In experiments on MoF3 (R-3c), the density is 4.64 g/cm³. Within r2SCAN+U, MoF3 (molybdenum fluoride) (space group P6322, no. 182) is found to have a calculated density of 4.68 g/cm3 and an E_compound − E_competing phases of 9 meV/atom. intermetallic Nb2Fe3Ga (space group P63/mmc, no. 194) was studied in r2SCAN meta-GGA, where its bare plasma frequency ωpl equals 2.34 eV, its rms Fermi velocity ⟨v_F²⟩^(1/2) equals 1.68 ×10⁵ m/s, its ρ0λ product equals 17.3 ×10⁻¹⁶ Ω m², its minimum plasma energy ħω_p equals 2.21 eV, its maximum plasma energy ħω_p equals 2.57 eV and its resistivity × MFP along the best axis equals 13.8 ×10⁻¹⁶ Ω m².